Calculated properties

1. BaHgS2 (Pmc21): PBE+D3 volume of the conventional unit cell (16 atoms) 441.3 Å³
2. Ga7N3Sb4 (R3): PET-OMat-S (machine-learned potential) volume of the unit cell (hexagonal axes) 850.0 Å³, number of formula units Z 3
3. Fe2S3 (R-3c): rSCAN unit cell volume (hexagonal axes, Z = 6) 411.2 Å³
4. ZnIn2 (Cmmm): vdW-DF3-opt1 conventional cell volume (Z = 4) 268.3 Å³, volume per atom 22.36 Å³
5. PtNi2Al3 (P4/mmm): PBEsol unit cell volume (6 atoms) 75.67 Å³
6. TiBeGe (P63/mmc): r2SCAN volume of the unit cell (6 atoms) 79.68 Å³
7. La4Co3Zn (Pmm2): PET-OMat-S (machine-learned potential) (remark: doubtful: it relaxed to a cell whose proportions differ from the given one's by over 8%) unit cell volume (Z = 1) 189.7 Å³, volume per atom 23.71 Å³
8. Nb4NiP (I422): r2SCAN+rVV10 volume of the unit cell 186.0 Å³, number of atoms in the cell 12